Task: estimate the r2SCAN+rVV10 result for Rb3KU2Te6 (#12).
Answer: mean atoms-in-molecules (AIM) charge on Rb 0.78 e, mean atoms-in-molecules (AIM) charge on K 0.78 e, mean atoms-in-molecules (AIM) charge on U 1.81 e and mean atoms-in-molecules (AIM) charge on Te -1.12 e

Task: estimate the r2SCAN result for YSc2RhPd2Sn3 (#38).
Answer: mean atoms-in-molecules (AIM) charge on Y 1.66 e, mean atoms-in-molecules (AIM) charge on Sc 1.59 e, mean atoms-in-molecules (AIM) charge on Rh -1.21 e, mean atoms-in-molecules (AIM) charge on Pd -1.44 e and mean atoms-in-molecules (AIM) charge on Sn -0.25 e

Task: estimate the r2SCAN result for W2As3 (C2/m).
Answer: mean atoms-in-molecules (AIM) charge on W 0.78 e and mean atoms-in-molecules (AIM) charge on As -0.52 e

Task: estimate the r2SCAN+rVV10 result for HgCd2Se3 (Cc).
Answer: mean atoms-in-molecules (AIM) charge on Hg 0.44 e, mean atoms-in-molecules (AIM) charge on Cd 0.81 e and mean atoms-in-molecules (AIM) charge on Se -0.69 e

Task: estimate the r2SCAN result for MgHfRhPt (#216).
Answer: mean atoms-in-molecules (AIM) charge on Mg 1.61 e, mean atoms-in-molecules (AIM) charge on Hf 1.79 e, mean atoms-in-molecules (AIM) charge on Rh -1.38 e and mean atoms-in-molecules (AIM) charge on Pt -2.02 e

Task: estimate the r2SCAN result for Fe3CoPt12 (P4/mmm).
Answer: mean atoms-in-molecules (AIM) charge on Fe 1.05 e, mean atoms-in-molecules (AIM) charge on Co 0.78 e and mean atoms-in-molecules (AIM) charge on Pt -0.33 e

Task: estimate the r2SCAN result for Ca8AuIn2 (#12).
Answer: mean atoms-in-molecules (AIM) charge on Ca 1.20 e, mean atoms-in-molecules (AIM) charge on Au -3.44 e and mean atoms-in-molecules (AIM) charge on In -3.09 e

Q: What does r2SCAN+rVV10 give for Ruddlesden-Popper Ba3Zr2S7 (#139)?
A: The mean atoms-in-molecules (AIM) charge on Ba is 1.54 e, the mean atoms-in-molecules (AIM) charge on Zr is 2.20 e and the mean atoms-in-molecules (AIM) charge on S is -1.29 e.

Q: What does r2SCAN give for La2CoIr3Ge4 (#115)?
A: The mean atoms-in-molecules (AIM) charge on La is 1.63 e, the mean atoms-in-molecules (AIM) charge on Co is -0.06 e, the mean atoms-in-molecules (AIM) charge on Ir is -1.24 e and the mean atoms-in-molecules (AIM) charge on Ge is 0.13 e.

Task: estimate the r2SCAN result for V4RuRh4 (I4/mmm).
Answer: mean atoms-in-molecules (AIM) charge on V 0.91 e, mean atoms-in-molecules (AIM) charge on Ru -0.40 e and mean atoms-in-molecules (AIM) charge on Rh -0.81 e

Task: estimate the r2SCAN result for CeYCu2Si2 (#164).
Answer: mean atoms-in-molecules (AIM) charge on Ce 1.51 e, mean atoms-in-molecules (AIM) charge on Y 1.76 e, mean atoms-in-molecules (AIM) charge on Cu -0.59 e and mean atoms-in-molecules (AIM) charge on Si -1.05 e

Q: What does r2SCAN give for BaGeO3 (#19)?
A: The mean atoms-in-molecules (AIM) charge on Ba is 1.65 e, the mean atoms-in-molecules (AIM) charge on Ge is 2.40 e and the mean atoms-in-molecules (AIM) charge on O is -1.35 e.

Task: estimate the r2SCAN result for La2Au4ZnSn (P-3m1).
Answer: mean atoms-in-molecules (AIM) charge on La 1.66 e, mean atoms-in-molecules (AIM) charge on Au -0.94 e, mean atoms-in-molecules (AIM) charge on Zn 0.32 e and mean atoms-in-molecules (AIM) charge on Sn 0.10 e

Q: What does r2SCAN give for KLaZnS3 (#62)?
A: The mean atoms-in-molecules (AIM) charge on K is 0.82 e, the mean atoms-in-molecules (AIM) charge on La is 1.94 e, the mean atoms-in-molecules (AIM) charge on Zn is 0.89 e and the mean atoms-in-molecules (AIM) charge on S is -1.22 e.

Q: What does r2SCAN+rVV10 give for Rb6AgI5 (#12)?
A: The mean atoms-in-molecules (AIM) charge on Rb is 0.81 e, the mean atoms-in-molecules (AIM) charge on Ag is -0.74 e and the mean atoms-in-molecules (AIM) charge on I is -0.83 e.

Q: What does r2SCAN give for LaPdF6 (#2)?
A: The mean atoms-in-molecules (AIM) charge on La is 2.43 e, the mean atoms-in-molecules (AIM) charge on Pd is 1.62 e and the mean atoms-in-molecules (AIM) charge on F is -0.68 e.

Q: What does r2SCAN give for NaAg2BiO4 (#129)?
A: The mean atoms-in-molecules (AIM) charge on Na is 0.88 e, the mean atoms-in-molecules (AIM) charge on Ag is 0.88 e, the mean atoms-in-molecules (AIM) charge on Bi is 1.75 e and the mean atoms-in-molecules (AIM) charge on O is -1.10 e.

Q: What does r2SCAN give for TiCuSi (#62)?
A: The mean atoms-in-molecules (AIM) charge on Ti is 1.36 e, the mean atoms-in-molecules (AIM) charge on Cu is -0.53 e and the mean atoms-in-molecules (AIM) charge on Si is -0.83 e.

Q: What does r2SCAN give for Cm2CF2 (P-3m1)?
A: The mean net Bader charge per curium atom is 1.85 e, the mean atoms-in-molecules (AIM) charge on C is -2.04 e and the mean atoms-in-molecules (AIM) charge on F is -0.83 e.

Task: estimate the r2SCAN result for TlZn4Sb3O12 (#146).
Answer: mean atoms-in-molecules (AIM) charge on Tl 0.81 e, mean atoms-in-molecules (AIM) charge on Zn 1.36 e, mean atoms-in-molecules (AIM) charge on Sb 3.04 e and mean atoms-in-molecules (AIM) charge on O -1.28 e

Task: estimate the r2SCAN+rVV10 result for Ba2GeTeSe5 (#36).
Answer: mean atoms-in-molecules (AIM) charge on Ba 1.47 e, mean atoms-in-molecules (AIM) charge on Ge 0.79 e, mean atoms-in-molecules (AIM) charge on Te 0.57 e and mean atoms-in-molecules (AIM) charge on Se -0.86 e

Q: What does r2SCAN give for Zr2CrNiIr2Al2 (#115)?
A: The mean atoms-in-molecules (AIM) charge on Zr is 1.58 e, the mean atoms-in-molecules (AIM) charge on Cr is 0.24 e, the mean atoms-in-molecules (AIM) charge on Ni is -0.62 e, the mean atoms-in-molecules (AIM) charge on Ir is -2.87 e and the mean atoms-in-molecules (AIM) charge on Al is 1.48 e.

Task: estimate the r2SCAN result for Ti5Mn4Ga (#123).
Answer: mean atoms-in-molecules (AIM) charge on Ti 1.13 e, mean atoms-in-molecules (AIM) charge on Mn -1.14 e and mean atoms-in-molecules (AIM) charge on Ga -1.06 e

Task: estimate the r2SCAN result for MgIn2Ga3 (#15).
Answer: mean atoms-in-molecules (AIM) charge on Mg 1.51 e, mean atoms-in-molecules (AIM) charge on In -0.18 e and mean atoms-in-molecules (AIM) charge on Ga -0.39 e

Q: What does r2SCAN give for Cs2RuO4 (Pnma)?
A: The mean atoms-in-molecules (AIM) charge on Cs is 0.89 e, the mean atoms-in-molecules (AIM) charge on Ru is 2.04 e and the mean atoms-in-molecules (AIM) charge on O is -0.95 e.

Task: estimate the r2SCAN+rVV10 result for AuGaTe2 (Ibam).
Answer: mean atoms-in-molecules (AIM) charge on Au -0.20 e, mean atoms-in-molecules (AIM) charge on Ga 0.68 e and mean atoms-in-molecules (AIM) charge on Te -0.24 e

Task: estimate the r2SCAN+U+rVV10 result for RbKCo2Br6 (#15).
Answer: mean atoms-in-molecules (AIM) charge on Rb 0.86 e, mean atoms-in-molecules (AIM) charge on K 0.83 e, mean atoms-in-molecules (AIM) charge on Co 1.10 e and mean atoms-in-molecules (AIM) charge on Br -0.65 e

Q: What does r2SCAN give for MgMn5Se6 (#12)?
A: The mean atoms-in-molecules (AIM) charge on Mg is 1.68 e, the mean atoms-in-molecules (AIM) charge on Mn is 1.20 e and the mean atoms-in-molecules (AIM) charge on Se is -1.28 e.

Task: estimate the r2SCAN result for YPtCuGa2 (P4/nmm).
Answer: mean atoms-in-molecules (AIM) charge on Y 1.82 e, mean atoms-in-molecules (AIM) charge on Pt -1.69 e, mean atoms-in-molecules (AIM) charge on Cu -0.45 e and mean atoms-in-molecules (AIM) charge on Ga 0.17 e

Q: What does r2SCAN+rVV10 give for U(BH4)4 (#63)?
A: The mean atoms-in-molecules (AIM) charge on U is 2.28 e, the mean atoms-in-molecules (AIM) charge on B is 1.79 e and the mean atoms-in-molecules (AIM) charge on H is -0.59 e.

Task: estimate the r2SCAN result for YMgZr2 (P4mm).
Answer: mean atoms-in-molecules (AIM) charge on Y 0.76 e, mean atoms-in-molecules (AIM) charge on Mg 0.26 e and mean atoms-in-molecules (AIM) charge on Zr -0.51 e

Q: What does r2SCAN give for RhZn2 (Pnma)?
A: The mean atoms-in-molecules (AIM) charge on Rh is -0.64 e and the mean atoms-in-molecules (AIM) charge on Zn is 0.32 e.